Simulation summary

compound	symmetry	method	magnetic anisotropy field μ₀H_K calculated self-consistently with r²SCAN [T]	self-consistent r2SCAN magnetic hardness parameter	self-consistent r2SCAN energy-product limit [kJ/m³]	magnetic polarization (J = μ_0M) from r2SCAN [T]
FeCoPd2Pt2	Amm2	DFT-r2SCAN	6.0	1.80	170	0.92